Calculated properties

Zn2PdIrS5 (P-1, No. 2) by r²SCAN+rVV10 -> volume of the conventional unit cell 663.5 Å³, number of formula units Z 4
PbS (P63/mmc, No. 194) by DFT (PBEsol) -> volume of the conventional unit cell 103.7 Å³, number of atoms in the cell 4